DFT results

With HSE06 + spin-orbit coupling, we obtain for Au3NbTe2Se2 in Cmm2 a undoped conductivity over relaxation time (900 K) of 0.00085 ×10¹⁸ per Ω m s.
With HSE06 + spin-orbit coupling, we obtain for LaAsS in Pnma a undoped conductivity over relaxation time (300 K) of 0.94 ×10¹⁸ per Ω m s, a undoped conductivity over relaxation time (600 K) of 4.4 ×10¹⁸ per Ω m s and a undoped conductivity over relaxation time (900 K) of 8.3 ×10¹⁸ per Ω m s.
With r2SCAN + spin-orbit coupling, we obtain for HfTi2Pd4Sb4 in I-42m (remark: The undoped crystal's own electrons and holes change the coefficient by 10 μV/K or more up to 10¹⁸ per cm³ at 600 K and up to 10¹⁹ at 900 K, and the second set's often at heavier doping and lower temperature too. Those values hang on the gap, and on giving electrons and holes the same relaxation time) a undoped conductivity over relaxation time (a, 600 K) of 0.0093 ×10¹⁸ per Ω m s, a undoped conductivity over relaxation time (a, 900 K) of 0.19 ×10¹⁸ per Ω m s, a undoped conductivity over relaxation time (c, 600 K) of 0.013 ×10¹⁸ per Ω m s and a undoped conductivity over relaxation time (c, 900 K) of 0.26 ×10¹⁸ per Ω m s.
With r2SCAN + spin-orbit coupling, we obtain for rubidium diuranate (Rb2U2O7) in P21/c a undoped conductivity over relaxation time (900 K) of 0.00042 ×10¹⁸ per Ω m s.
Calculations on ScCoC2 in P4/nmm with r2SCAN + spin-orbit coupling (remark: The undoped crystal's own electrons and holes change the coefficient by 10 μV/K or more up to 10²⁰ per cm³ at 300 K, up to 10²¹ at 600 K and up to 10²¹ at 900 K, and the second set's often at heavier doping and lower temperature too. Those values, of which some even have their sign reversed, hang on the overlap, and on giving electrons and holes the same relaxation time. r2SCAN can close a real gap) yield a undoped conductivity over relaxation time (a, 300 K) of 130 ×10¹⁸ per Ω m s, a undoped conductivity over relaxation time (a, 600 K) of 130 ×10¹⁸ per Ω m s, a undoped conductivity over relaxation time (a, 900 K) of 140 ×10¹⁸ per Ω m s, a undoped conductivity over relaxation time (c, 300 K) of 220 ×10¹⁸ per Ω m s, a undoped conductivity over relaxation time (c, 600 K) of 220 ×10¹⁸ per Ω m s and a undoped conductivity over relaxation time (c, 900 K) of 230 ×10¹⁸ per Ω m s.
With HSE06 + spin-orbit coupling, we obtain for CuAuSe4 in P21/m a undoped conductivity over relaxation time (300 K) of 8.2e-05 ×10¹⁸ per Ω m s, a undoped conductivity over relaxation time (600 K) of 0.031 ×10¹⁸ per Ω m s and a undoped conductivity over relaxation time (900 K) of 0.29 ×10¹⁸ per Ω m s.
Calculations on SrAg2SnSe2S2 in C2 with HSE06 + spin-orbit coupling yield a undoped conductivity over relaxation time (best conducting, 600 K) of 0.0011 ×10¹⁸ per Ω m s, a undoped conductivity over relaxation time (best conducting, 900 K) of 0.029 ×10¹⁸ per Ω m s, a undoped conductivity over relaxation time (second, 600 K) of 0.00084 ×10¹⁸ per Ω m s, a undoped conductivity over relaxation time (second, 900 K) of 0.022 ×10¹⁸ per Ω m s, a undoped conductivity over relaxation time (third, 600 K) of 0.00043 ×10¹⁸ per Ω m s and a undoped conductivity over relaxation time (third, 900 K) of 0.011 ×10¹⁸ per Ω m s.
Calculations on BaLaAgTe2S in Cmcm with HSE06 + spin-orbit coupling yield a undoped conductivity over relaxation time (900 K) of 0.00074 ×10¹⁸ per Ω m s.